Computed values

crystal & symmetry & functional & result \\
\hline
hexagonal FrScO2 & P63/mmc & r2SCAN+D3(BJ)-ATM & unit cell volume 134.8 Å³; number of formula units Z 2 \\
orthorhombic Cu5In3 & Pmm2 & r²SCAN & unit cell volume 124.6 Å³; number of formula units Z 1; volume per atom 15.58 Å³ \\
monoclinic MnRhTe4 & P21/m & r²SCAN & unit cell volume (12 atoms) 307.6 Å³ \\
hexagonal SrAuGe & P-6m2 & r²SCAN & unit cell volume (3 atoms) 75.87 Å³ \\
triclinic Ti2(SO4)3 & P-1 & r2SCAN+U & unit cell volume 464.4 Å³; number of atoms in the cell 34 \\
BaPO2I & Cmcm & r2SCAN+D3(BJ) & unit cell volume (Z = 4) 452.4 Å³; volume per atom 22.62 Å³ \\
monoclinic ZrMoWO8 & Cc & GGA-PBEsol & unit cell volume (44 atoms) 563.8 Å³; volume per atom 12.81 Å³ \\
monoclinic AuCu2Sn3 & Cm & GGA-PBE & unit cell volume (24 atoms) 501.6 Å³ \\
monoclinic Ni7In2GaAs2 & C2/m & r²SCAN & unit cell volume 348.2 Å³; number of formula units Z 2; volume per atom 14.51 Å³ \\
RuAl12 & Im-3 & r2SCAN+rVV10 & unit cell volume (26 atoms) 414.2 Å³ \\
rhombohedral K4Ce3PmS8 & R-3m & r2SCAN+rVV10 & unit cell volume (hexagonal axes, 48 atoms) 1331 Å³ \\
SrSbSe2F & P4/nmm & vdW-DF-cx & unit cell volume 237.5 Å³; number of atoms in the cell 10 \\
tetragonal Sr3Sc3In2C2 & P-4m2 & PET-OMat-S (machine-learned potential) & unit cell volume (10 atoms) 248.4 Å³ \\
monoclinic Zr4BiAs3Se4 & Cm & PET-OMAD-S (machine-learned potential) & unit cell volume 504.8 Å³; number of atoms in the cell 24 \\
Li2Ga2SiS6 & Cc & SevenNet-0 (machine-learned potential) & unit cell volume (Z = 4) 947.9 Å³; volume per atom 21.54 Å³ \\
monoclinic BiSbS3 & Cc & GGA-PBEsol & unit cell volume (20 atoms) 481.2 Å³ \\
monoclinic Cu3PS4 & P21 & GGA-PBEsol & unit cell volume 277.5 Å³; number of formula units Z 2 \\
monoclinic Cu2HgSnSe3S & Cm & r2SCAN+rVV10 & unit cell volume (16 atoms) 374.9 Å³; volume per atom 23.43 Å³ \\
Tb3Ni6Al2 & Im-3m & r²SCAN & unit cell volume (Z = 4) 699.6 Å³ \\
rhombohedral Sc2SnP & R-3m & r²SCAN & unit cell volume (hexagonal axes) 260.4 Å³; number of atoms in the cell 12 \\
hexagonal ScAuSn & P63mc & GGA-PBEsol & unit cell volume 125.2 Å³; number of formula units Z 2; volume per atom 20.87 Å³ \\
rhombohedral AlAg & R-3m & r²SCAN & unit cell volume (hexagonal axes, 6 atoms) 98.43 Å³ \\
hexagonal BaVSe3 & P63/mmc & MACE-MPA-0 (machine-learned potential) & unit cell volume 249.3 Å³; number of atoms in the cell 10 \\
SiSe2 & I-42d & PET-OMAD-S (machine-learned potential) & unit cell volume 304.4 Å³; number of formula units Z 4; volume per atom 25.37 Å³ \\